PET-OMAD-S (machine-learned potential) gives Rb2TiBrCl5 (I4mm, no. 107) a unit cell volume of 501.2 Å³ and a number of atoms in the cell of 18.
r2SCAN gives FeNi3Rh2 (C2/m, no. 12) a unit-cell volume (Z = 2) of 145.8 Å³.
WC gives Ni3Ga (Fm-3m, no. 225) a volume of the conventional unit cell (Z = 4) of 178.4 Å³.
r2SCAN predicts that CrThTe3 (Pnma, no. 62) has a conventional cell volume (20 atoms) of 590.2 Å³.
BEEF-vdW gives CsBe4As3 (P4/mmm, no. 123) a volume of the conventional unit cell (8 atoms) of 153.9 Å³.
PBEsol predicts that RaTe3 (P-421m, no. 113) has a unit cell volume of 276.5 Å³, a number of formula units Z of 2 and a volume per atom of 34.57 Å³.
r2SCAN gives AuGa (Pm-3m, no. 221) a volume of the unit cell (Z = 1) of 34.92 Å³ and a volume per atom of 17.46 Å³.
MACE-MPA-0 (machine-learned potential) gives GdZn3 (Pmmm, no. 47) (remark: not the ground state) a cell volume of 80.01 Å³, a number of atoms in the cell of 4 and a volume per atom of 20.00 Å³.
HISS predicts that SnSe2 (tin(IV) selenide) (Pbcn, no. 60) has a unit cell volume (Z = 4) of 308.2 Å³.
r2SCAN predicts that W4NiOs5 (Amm2, no. 38) has a volume of the unit cell of 289.2 Å³ and a number of atoms in the cell of 20.
LDA gives HfTiTa2Nb2C6 (P3m1, no. 156) a unit cell volume of 129.6 Å³, a number of formula units Z of 1 and a volume per atom of 10.80 Å³.
PBE predicts that NbSb2O7F (Cmmm, no. 65) has a conventional cell volume (22 atoms) of 274.1 Å³.
r2SCAN+U gives Na2Ba2V3F12 (R3, no. 146) a cell volume (hexagonal axes) of 905.2 Å³ and a number of formula units Z of 3.
r2SCANh gives Dy12Ge5S28 (P1, no. 1) a unit cell volume of 959.4 Å³, a number of formula units Z of 1 and a volume per atom of 21.32 Å³.
PET-OMat-S+D3(BJ) (machine-learned potential) gives Bi2InSbTe3Se3 (Cm, no. 8) a volume of the conventional unit cell of 593.5 Å³ and a number of atoms in the cell of 20.
PBE gives MgCo4O5 (R3m, no. 160) a conventional cell volume (hexagonal axes) of 348.4 Å³ and a number of atoms in the cell of 30.
PBEsol gives GaInB2N4 (P2/m, no. 10) a volume of the unit cell (8 atoms) of 89.55 Å³ and a volume per atom of 11.19 Å³.
PET-OMat-S (machine-learned potential) predicts that V6AlZn (Amm2, no. 38) has a unit cell volume of 220.4 Å³ and a number of formula units Z of 2.
PBEsol predicts that Cd3SnSi2O8 (C2/m) has a cell volume (Z = 2) of 383.4 Å³ and a volume per atom of 13.69 Å³.
r2SCAN predicts that UCdO4 (Cmmm, no. 65) has a cell volume V (Z = 2) of 171.0 Å³.
r2SCAN predicts that ScPtNS (P4/mmm, no. 123) has a conventional cell volume (Z = 1) of 57.39 Å³.
r2SCAN+D3(BJ)-ATM predicts that WIrRhAl (I4/mmm, no. 139) has a volume of the unit cell (16 atoms) of 222.9 Å³.
r2SCAN+rVV10+SOC gives GaAlP2 (R3m, no. 160) a unit-cell volume (hexagonal axes) of 486.5 Å³ and a number of formula units Z of 6.
SevenNet-l3i5 (machine-learned potential) gives Li6PO5I (F-43m, no. 216) a cell volume of 621.5 Å³ and a number of formula units Z of 4.
rev-vdW-DF2 gives MnNi2Cl6 (C2/m, no. 12) a unit-cell volume of 366.9 Å³ and a number of formula units Z of 2.
PBEsol predicts that tetragonal WO3 (P4/ncc) has a unit cell volume (Z = 4) of 216.9 Å³.
MACE-MPA-0+D3(BJ) (machine-learned potential) predicts that Ba2AlNbO6 (barium aluminum niobate) (Fm-3m, no. 225) has a conventional cell volume (Z = 4) of 512.1 Å³ and a volume per atom of 12.80 Å³.
r2SCAN gives MgBe3C4N8 (I222) a cell volume V (32 atoms) of 333.0 Å³.
PET-OMAD-S (machine-learned potential) gives TaTi2C2N (P-3m1, no. 164) a unit cell volume (6 atoms) of 60.32 Å³.
r2SCAN predicts that Sc2Co12P7 (P-6, no. 174) has a volume of the unit cell of 237.7 Å³ and a number of atoms in the cell of 21.
r2SCAN gives MgSiP2 (P-4m2) a cell volume (4 atoms) of 83.08 Å³ and a volume per atom of 20.77 Å³.
PBEsol predicts that cubic caesium niobate has a conventional cell volume of 68.88 Å³ and a number of atoms in the cell of 5.